Computed values

N12 run on hexagonal BaPdSe3 [P63/mmc, No. 194] finished: conventional cell volume (Z = 2) = 250.9 Å³, volume per atom = 25.09 Å³